Calculated properties

Calculations on Al₂InF₉ (P-3m1, no. 164) with PBEsol yield a volume of the conventional unit cell (12 atoms) of 163.0 Å³.
With r2SCAN, we obtain for double perovskite Ca₂MnReO₆ a unit cell volume of 233.6 Å³ and a number of atoms in the cell of 20.
Calculations on LiBePS₄ (I-4, no. 82) with PBE yield a conventional cell volume (Z = 2) of 273.6 Å³.
Calculations on HfMo₃O₆ (C2/m, no. 12) with r2SCAN yield a volume of the conventional unit cell (80 atoms) of 1022 Å³ and a volume per atom of 12.78 Å³.
With SevenNet-0 (machine-learned potential), we obtain for MgTaAu₆ (P4/mmm, no. 123) a unit cell volume (8 atoms) of 142.8 Å³.
Calculations on InCo₄NiSe₈ (F-43m, no. 216) with r2SCAN yield a conventional cell volume (56 atoms) of 1043 Å³.
With LDA, we obtain for CuAu-ordered Ga₂SbAs (P-4m2, no. 115) a unit cell volume (4 atoms) of 99.30 Å³.
Calculations on TaAu (P4/mmm, no. 123) with PBEsol yield a unit-cell volume of 33.95 Å³ and a number of formula units Z of 1.